With r2SCAN, we obtain for MoIr2Pt (Ama2, No. 40) an intraband plasma frequency of 3.74 eV, a root mean square (RMS) electron velocity on the Fermi surface of 3.39 ×10⁵ m/s, a λ × ρ_0 of 13.0 ×10⁻¹⁶ Ω m², a ħω_p,min of 2.96 eV, a largest principal value of ω_p of 4.18 eV and a ρλ along the most favorable axis of 10.9 ×10⁻¹⁶ Ω m².

With HSE06 + SOC, we obtain for Sr3Al2Ge2 (Immm, No. 71) an undoped thermopower at 300 K with ∇T along a of -8 μV K⁻¹, an undoped thermopower at 600 K with ∇T along a of -15 μV K⁻¹, an undoped thermopower at 900 K with ∇T along a of -21 μV K⁻¹, an undoped b-axis Seebeck coefficient at 300 K of 7 μV K⁻¹, an undoped b-axis Seebeck coefficient at 600 K of 12 μV K⁻¹ and an undoped b-axis Seebeck coefficient at 900 K of 14 μV K⁻¹.

Calculations on Sr2CoPtO6 (P2_1/c, No. 14) with r2SCAN+U yield a calculated insulating-spin bandgap of 2.18 eV.

With r2SCAN, we obtain for Ca5Zn3(001) surface (I4/mcm, No. 140) (outermost layer Zn, subsurface 2 Ca and, on the other side, outermost layer 2 Ca, subsurface CaZn2) a surface energy γ̄ (mean of top and bottom surfaces) of 0.63 J/m² and a half the trace of the mean surface stress tensor (tensile positive) of -0.8 N/m.